We ran r2SCAN with spin–orbit coupling on conduction electrons in orthorhombic AgCuIn₂S₈Sn₂ in No. 44 (remark: The undoped crystal's own electrons and holes change the coefficient by 10 μV/K or more up to 10¹⁸ per cm³ at 900 K, and the second set's often at heavier doping and lower temperature too. Those values hang on the gap, and on giving electrons and holes the same relaxation time. r2SCAN usually makes a gap too narrow. HSE06 gives these bands a gap of 1.38 eV) and found that its highest power factor over relaxation time (with a coefficient of at least 100 microvolt per K, 300 K) is 1.6 ×10¹⁰ W/(m K² s). When valence-band holes in monoclinic CdMg₂Se₃ in No. 9 is calculated with HSE06 with spin–orbit coupling, the highest power factor over relaxation time (300 K) is 9.3 ×10¹⁰ W/(m K² s), the highest power factor over relaxation time (600 K) is 24 ×10¹⁰ W/(m K² s) and the highest power factor over relaxation time (900 K) is 36 ×10¹⁰ W/(m K² s). We ran r2SCAN with spin–orbit coupling on electrons in Sr4Mg3F14 in P-62m and found that its highest power factor over relaxation time (300 K) is 3.1 ×10¹⁰ W/(m K² s), its highest power factor over relaxation time (600 K) is 8.5 ×10¹⁰ W/(m K² s) and its highest power factor over relaxation time (900 K) is 15 ×10¹⁰ W/(m K² s). When conduction electrons in hexagonal BaSiZn in No. 194 is calculated with r2SCAN with spin–orbit coupling (remark: The undoped crystal's own electrons and holes change the coefficient by 10 μV/K or more up to 10²¹ per cm³ at 300 K, up to 10²¹ at 600 K and up to 10²¹ at 900 K, and the second set's often at heavier doping and lower temperature too. Those values, of which some even have their sign reversed, hang on the overlap, and on giving electrons and holes the same relaxation time. r2SCAN can close a real gap. HSE06 gives these bands no gap), the highest power factor over relaxation time (600 K) is 0.50 ×10¹⁰ W/(m K² s) and the highest power factor over relaxation time (900 K) is 0.90 ×10¹⁰ W/(m K² s). We ran r2SCAN with spin–orbit coupling on valence-band holes in hexagonal AuGeY in No. 186 (remark: The undoped crystal's own electrons and holes change the coefficient by 10 μV/K or more up to 10²⁰ per cm³ at 300 K, up to 10²⁰ at 600 K and up to 10²⁰ at 900 K, and the second set's often at heavier doping and lower temperature too. Those values, of which some even have their sign reversed, hang on the overlap, and on giving electrons and holes the same relaxation time. r2SCAN can close a real gap. HSE06 gives these bands no gap) and found that its highest power factor over relaxation time (300 K) is 1.5 ×10¹⁰ W/(m K² s), its highest power factor over relaxation time (600 K) is 5.4 ×10¹⁰ W/(m K² s) and its highest power factor over relaxation time (900 K) is 12 ×10¹⁰ W/(m K² s). We ran HSE06 with spin–orbit coupling on valence-band holes in rhombohedral MgN₂Ti in No. 166 and found that its highest power factor over relaxation time (300 K) is 9.9 ×10¹⁰ W/(m K² s), its highest power factor over relaxation time (600 K) is 35 ×10¹⁰ W/(m K² s) and its highest power factor over relaxation time (900 K) is 66 ×10¹⁰ W/(m K² s). When conduction electrons in monoclinic magnesium hydrogen selenite in No. 14 is calculated with r2SCAN with spin–orbit coupling, the highest power factor over relaxation time (300 K) is 6.1 ×10¹⁰ W/(m K² s), the highest power factor over relaxation time (600 K) is 14 ×10¹⁰ W/(m K² s) and the highest power factor over relaxation time (900 K) is 21 ×10¹⁰ W/(m K² s). When holes in BaCuSF in P4/nmm is calculated with HSE06 with spin–orbit coupling, the highest power factor over relaxation time (300 K) is 16 ×10¹⁰ W/(m K² s), the highest power factor over relaxation time (600 K) is 29 ×10¹⁰ W/(m K² s) and the highest power factor over relaxation time (900 K) is 40 ×10¹⁰ W/(m K² s). We ran HSE06 with spin–orbit coupling on conduction electrons in trigonal CaCd₂P₂ in No. 164 and found that its highest power factor over relaxation time (300 K) is 16 ×10¹⁰ W/(m K² s), its highest power factor over relaxation time (600 K) is 52 ×10¹⁰ W/(m K² s) and its highest power factor over relaxation time (900 K) is 93 ×10¹⁰ W/(m K² s). When holes in Mg3ZnO4 in Cm is calculated with r2SCAN with spin–orbit coupling, the highest power factor over relaxation time (300 K) is 22 ×10¹⁰ W/(m K² s), the highest power factor over relaxation time (600 K) is 38 ×10¹⁰ W/(m K² s) and the highest power factor over relaxation time (900 K) is 46 ×10¹⁰ W/(m K² s). We ran HSE06 with spin–orbit coupling on valence-band holes in 2H-tin disulfide in No. 164 and found that its highest power factor over relaxation time (300 K) is 38 ×10¹⁰ W/(m K² s), its highest power factor over relaxation time (600 K) is 92 ×10¹⁰ W/(m K² s) and its highest power factor over relaxation time (900 K) is 130 ×10¹⁰ W/(m K² s). We ran r2SCAN with spin–orbit coupling on conduction electrons in chalcopyrite BCuSe₂ and found that its highest power factor over relaxation time (300 K) is 11 ×10¹⁰ W/(m K² s), its highest power factor over relaxation time (600 K) is 37 ×10¹⁰ W/(m K² s) and its highest power factor over relaxation time (900 K) is 72 ×10¹⁰ W/(m K² s). When conduction electrons in chalcopyrite BeP₂Sn is calculated with HSE06 with spin–orbit coupling, the highest power factor over relaxation time (300 K) is 11 ×10¹⁰ W/(m K² s), the highest power factor over relaxation time (600 K) is 38 ×10¹⁰ W/(m K² s) and the highest power factor over relaxation time (900 K) is 78 ×10¹⁰ W/(m K² s). We ran HSE06 with spin–orbit coupling on valence-band holes in 2H delafossite copper indium oxide and found that its highest power factor over relaxation time (300 K) is 30 ×10¹⁰ W/(m K² s), its highest power factor over relaxation time (600 K) is 59 ×10¹⁰ W/(m K² s) and its highest power factor over relaxation time (900 K) is 80 ×10¹⁰ W/(m K² s). When valence-band holes in orthorhombic CdCu₂Se₂SiTe₂ in No. 42 is calculated with HSE06 with spin–orbit coupling, the highest power factor over relaxation time (with a coefficient of at least 100 microvolt per K, 300 K) is 4.9 ×10¹⁰ W/(m K² s). We ran HSE06 with spin–orbit coupling on conduction electrons in monoclinic B₂CaO₁₃S₃ in No. 11 and found that its highest power factor over relaxation time (600 K) is 10 ×10¹⁰ W/(m K² s) and its highest power factor over relaxation time (900 K) is 16 ×10¹⁰ W/(m K² s). We ran r2SCAN with spin–orbit coupling on electrons in Zn2InO2(PO4) in C2/c and found that its highest power factor over relaxation time (300 K) is 2.4 ×10¹⁰ W/(m K² s), its highest power factor over relaxation time (600 K) is 6.7 ×10¹⁰ W/(m K² s) and its highest power factor over relaxation time (900 K) is 12 ×10¹⁰ W/(m K² s). When valence-band holes in chalcopyrite AlAs₂In is calculated with HSE06 with spin–orbit coupling, the highest power factor over relaxation time (with a coefficient of at least 100 microvolt per K, 300 K) is 6.9 ×10¹⁰ W/(m K² s) and the highest power factor over relaxation time (with a coefficient of at least 100 microvolt per K, 600 K) is 30 ×10¹⁰ W/(m K² s). We ran r2SCAN with spin–orbit coupling on conduction electrons in orthorhombic mercury(I) tellurite in No. 28 and found that its highest power factor over relaxation time (300 K) is 10 ×10¹⁰ W/(m K² s), its highest power factor over relaxation time (600 K) is 30 ×10¹⁰ W/(m K² s) and its highest power factor over relaxation time (900 K) is 50 ×10¹⁰ W/(m K² s). When conduction electrons in triclinic CdH₁₀C₈O₁₂ in No. 2 is calculated with r2SCAN with spin–orbit coupling, the highest power factor over relaxation time (300 K) is 10 ×10¹⁰ W/(m K² s), the highest power factor over relaxation time (600 K) is 14 ×10¹⁰ W/(m K² s) and the highest power factor over relaxation time (900 K) is 14 ×10¹⁰ W/(m K² s). When conduction electrons in orthorhombic B₂InNbO₆ in No. 31 is calculated with HSE06 with spin–orbit coupling, the highest power factor over relaxation time (with a coefficient of at least 100 microvolt per K, 300 K) is 4.9 ×10¹⁰ W/(m K² s). We ran HSE06 with spin–orbit coupling on valence-band holes in monoclinic IrSbSe₄ in No. 12 and found that its highest power factor over relaxation time (300 K) is 6.4 ×10¹⁰ W/(m K² s), its highest power factor over relaxation time (600 K) is 19 ×10¹⁰ W/(m K² s) and its highest power factor over relaxation time (900 K) is 36 ×10¹⁰ W/(m K² s). When conduction electrons in orthorhombic CBTSe in No. 40 is calculated with r2SCAN with spin–orbit coupling (remark: The undoped crystal's own electrons and holes change the coefficient by 10 μV/K or more up to 10¹⁸ per cm³ at 900 K, and the second set's often at heavier doping and lower temperature too. Those values hang on the gap, and on giving electrons and holes the same relaxation time. r2SCAN usually makes a gap too narrow), the highest power factor over relaxation time (300 K) is 6.9 ×10¹⁰ W/(m K² s), the highest power factor over relaxation time (600 K) is 16 ×10¹⁰ W/(m K² s) and the highest power factor over relaxation time (900 K) is 21 ×10¹⁰ W/(m K² s). We ran r2SCAN with spin–orbit coupling on conduction electrons in hexagonal AgBaBi in No. 194 (remark: The undoped crystal's own electrons and holes change the coefficient by 10 μV/K or more up to 10¹⁹ per cm³ at 300 K, up to 10²⁰ at 600 K and up to 10²⁰ at 900 K, and the second set's often at heavier doping and lower temperature too. Those values hang on the overlap, and on giving electrons and holes the same relaxation time. r2SCAN can close a real gap) and found that its highest power factor over relaxation time (300 K) is 15 ×10¹⁰ W/(m K² s), its highest power factor over relaxation time (600 K) is 42 ×10¹⁰ W/(m K² s) and its highest power factor over relaxation time (900 K) is 71 ×10¹⁰ W/(m K² s). When electrons in Na2MgPb in P63/mmc is calculated with r2SCAN with spin–orbit coupling (remark: The undoped crystal's own electrons and holes change the coefficient by 10 μV/K or more up to 10²⁰ per cm³ at 300 K, up to 10²⁰ at 600 K and up to 10²⁰ at 900 K, and the second set's often at heavier doping and lower temperature too. Those values, of which some even have their sign reversed, hang on the overlap, and on giving electrons and holes the same relaxation time. r2SCAN can close a real gap. HSE06 gives these bands no gap), the highest power factor over relaxation time (with a coefficient of at least 100 microvolt per K, 900 K) is 49 ×10¹⁰ W/(m K² s). We ran HSE06 with spin–orbit coupling on valence-band holes in cubic F₆GaTa in No. 225 and found that its highest power factor over relaxation time (300 K) is 15 ×10¹⁰ W/(m K² s), its highest power factor over relaxation time (600 K) is 30 ×10¹⁰ W/(m K² s) and its highest power factor over relaxation time (900 K) is 33 ×10¹⁰ W/(m K² s). When valence-band holes in cubic GaIn₃P₄ in No. 215 is calculated with r2SCAN with spin–orbit coupling, the highest power factor over relaxation time (with a coefficient of at least 100 microvolt per K, 300 K) is 15 ×10¹⁰ W/(m K² s). We ran HSE06 with spin–orbit coupling on holes in AuAlS2 in R-3m and found that its highest power factor over relaxation time (300 K) is 27 ×10¹⁰ W/(m K² s), its highest power factor over relaxation time (600 K) is 92 ×10¹⁰ W/(m K² s) and its highest power factor over relaxation time (900 K) is 140 ×10¹⁰ W/(m K² s). When conduction electrons in rhombohedral GeSbTe₃ in No. 148 is calculated with r2SCAN with spin–orbit coupling (remark: The undoped crystal's own electrons and holes change the coefficient by 10 μV/K or more up to 10¹⁸ per cm³ at 600 K and up to 10¹⁹ at 900 K, and the second set's often at heavier doping and lower temperature too. Those values hang on the gap, and on giving electrons and holes the same relaxation time. r2SCAN usually makes a gap too narrow. HSE06 gives these bands a gap of 0.34 eV), the highest power factor over relaxation time (with a coefficient of at least 100 microvolt per K, 300 K) is 1.3 ×10¹⁰ W/(m K² s). When valence-band holes in tetragonal BaF₄Pd in No. 140 is calculated with HSE06 with spin–orbit coupling (remark: The holes are so heavy that they may hop rather than move in bands, which the calculation assumes), the highest power factor over relaxation time (300 K) is 6.4 ×10¹⁰ W/(m K² s), the highest power factor over relaxation time (600 K) is 4.1 ×10¹⁰ W/(m K² s) and the highest power factor over relaxation time (900 K) is 2.9 ×10¹⁰ W/(m K² s). We ran HSE06 on valence-band holes in tetragonal FSTb in No. 129 and found that its highest power factor over relaxation time (300 K) is 17 ×10¹⁰ W/(m K² s), its highest power factor over relaxation time (600 K) is 33 ×10¹⁰ W/(m K² s) and its highest power factor over relaxation time (900 K) is 52 ×10¹⁰ W/(m K² s). When electrons in Ag3VO4 in C2/c is calculated with r2SCAN with spin–orbit coupling (remark: The undoped crystal's own electrons and holes change the coefficient by 10 μV/K or more up to 10¹⁸ per cm³ at 900 K, and the second set's often at heavier doping and lower temperature too. Those values hang on the gap, and on giving electrons and holes the same relaxation time. r2SCAN usually makes a gap too narrow. HSE06 gives these bands a gap of 2.03 eV), the highest power factor over relaxation time (300 K) is 8.6 ×10¹⁰ W/(m K² s), the highest power factor over relaxation time (600 K) is 21 ×10¹⁰ W/(m K² s) and the highest power factor over relaxation time (900 K) is 32 ×10¹⁰ W/(m K² s).